We ran linear response in r²SCAN on CaSiH (R-3m) and found that its λe-ph is 0.32. When perovskite CaPdH3 (Pm-3m, no. 221) is calculated with linear response in r²SCAN, the λe-ph is 0.30. When YTe (P63/mmc) is calculated with linear response in PBEsol, the λe-ph is 0.41. We ran linear response in r²SCAN on orthorhombic ruthenium zinc boride (Ru2ZnB) (Amm2, no. 38) and found that its λe-ph is 0.27. When fluorite-type NbH2 (Fm-3m) is calculated with linear response in r²SCAN, the λe-ph is 0.45. We ran linear response in PBEsol on tetragonal calcium bismuth telluride (CaBiTe2) (P4/mmm, no. 123) and found that its λe-ph is 0.80. When cubic thallium boride (TlB6) (Pm-3m, no. 221) is calculated with linear response in PBEsol, the λe-ph is 0.61. When trigonal intermetallic RaAcPtAu3 (P3m1, no. 156) is calculated with linear response in PBEsol, the λe-ph is 0.42. When hexagonal intermetallic LiHg2 (P6/mmm, no. 191) is calculated with linear response in PBEsol, the λe-ph is 1.72.